Simulation summary

| Compound | Space group | Case | Theory | Remark | Result |
|---|---|---|---|---|---|
| SrAu₃Ag₂ | #191 | - | OFR2 | - | ΔE_f -0.36 eV atom⁻¹ |
| Zr₂IrAl₃(20-21) surface | #194 | - | r2SCAN | - | surface energy σ 1.84 J m⁻² |
| CaLaCuTe₂Se | #63 | - | r²SCAN+rVV10 shifted to the HSE06 gap | - | long-wavelength refractive index 2.91; electronic part of the relative permittivity (ε_el) 8.46; n(589 nm) 3.44; long-wavelength birefringence 0.026; birefringence Δn at 589 nm 0.148; photon energy hν at the 1 per micron onset of direct absorption 1.79 eV |
| GaAlN₂ | #115 | -0.8% biaxial strain in the (001) plane | r2SCAN | - | lattice constant a 3.115 angstrom; lattice parameter c 8.932 angstrom; calculated density 4.780 g/cm³; nearest-neighbor distance averaged over all atoms 1.908 angstrom; minimum distance from Ga to its nearest neighbors 1.939 angstrom; longest Ga–X distance (X = first-shell neighbor) 1.945 angstrom |
| Ni₈RuS₈ | #225 | - | r2SCAN | - | magnetization M 0.13 μB/atom |
| Ca₂Ag₃Sn₄ | #69 | - | r2SCAN | - | optical dielectric constant (real part, 633 nm) -17; imaginary part of the relative permittivity at 633 nm 21 |
| MgZr₆N | #2 | Hf_Zr center (14-fold site), 1 in 18 | HSE03+SOC | - | electronic density of states near the Fermi level (within about 0.4 eV) 0.739 states/eV per atom |
| ZnBeTe₂ | #31 | Ho_Zn center | r²SCAN+rVV10 with HSE06 band edges | further charges may be stable; 4f levels left out | transition level ε(-/+) measured from the VBM 1.95 eV; transition level ε(-/+) measured down from the CBM 0.68 eV; transition level ε(2-/-) measured down from the CBM 0.16 eV |